Calculated properties

cubic VRh3 (100) deposited on orthorhombic AlGaN2 (100) [wurtzite (11-20)] by r²SCAN+rVV10 (remark: this method failed a lab check: work of separation) -> separation work 3.92 J/m^2
LiAsO3 [C2/c] by r²SCAN+SOC -> spin-orbit-induced spin splitting in the valence band 0.00 meV, valence-band linear Rashba/Dresselhaus spin-splitting coefficient 0.00 eV Å, CB spin splitting 0.00 meV, k-linear conduction-band spin-splitting coefficient 0.00 eV Å
boron nitride [F-43m], Mg_B–V_B pair by r2SCAN (remark: Mg_B–v_B(-4) may not be converged; Mg_B–v_B can rearrange into a lower defect; v_B(-3) may not be converged) -> binding energy Eb (Mg_B^- + V_B^3- ⇌ (Mg_B–V_B)^4-, positive means attraction) -1.73 eV
IrRh2Al3 [Cmmm] by HSE06 -> V/N 13.2 Å3/atom
La4MnOS6 [P63mc] by r2SCAN -> main component Vzz of the EFG tensor at Mn 0.79 ×10²¹ V/m², η of the EFG at Mn 0.00, magnitude of e²qQ/h at the Mn site 6.28 MHz, highest ν_NQR(Mn) 1.88 MHz, main component Vzz of the EFG tensor at O 0.88 ×10²¹ V/m², η of the EFG at O 0.00
a-Ge0.6Mg0.4O1.37N0.15 in contact with SiGe3 by r2SCAN (remark: a learned potential made the glass; this method failed its lab check) -> dielectric layer mass density 3.839 g/cm³, relative permittivity of the insulating film at optical frequencies 2.988
La2MgPd3Si4 [P-4m2] by r2SCAN -> (ρλ)_max (worst transport axis) 39.3 ×10⁻¹⁶ Ω m²
In3AlP2As2 [Fmm2] by HSE06 -> calculated VBM–CBM gap 1.47 eV
C10H8N2OS2 [P-1] by r²SCAN+rVV10 -> average electron effective mass 4.40 m0
In3GaAs2Sb2 [C2/m] by LDA -> density of electronic states g(E) within roughly 0.2 eV on either side of the Fermi level 0.532 states/eV per atom
cubic ErMg (110) deposited on cubic BP (110) by r²SCAN+rVV10 -> shortest film–substrate distance 2.35 Å, dipole potential step across the interface -1.63 eV
MnOSe [Pnma], T = 300 K by r²SCAN+rVV10 -> 50% quantile of the κL-weighted phonon frequency distribution for a 100 nm grain size 84 cm-1, 90% quantile of the κL-weighted phonon frequency distribution for a 100 nm grain size 156 cm-1